Within r2SCAN, YSe2 (yttrium diselenide) (P4/nmm, No. 129) is found to have a real part ε_1 of the complex permittivity for 633 nm light of 1.5 and an imaginary part of the relative permittivity at 633 nm of 1.8.
Within r2SCAN, Y3Pt4Ge2 (C2/m) is found to have a real part ε_1 of the complex permittivity for 633 nm light of -3.8 and an imaginary part of the relative permittivity at 633 nm of 12.
Within r2SCAN, NbRuRhAu (Pmmm) is found to have a real part ε_1 of the complex permittivity for 633 nm light of 1.1 and an imaginary part of the relative permittivity at 633 nm of 44.
TaTe4 (tantalum tetratelluride) (P4/mcc, No. 124) was studied in r2SCAN+rVV10, where its real part ε_1 of the complex permittivity for 633 nm light equals 12 and its imaginary part of the relative permittivity at 633 nm equals 16.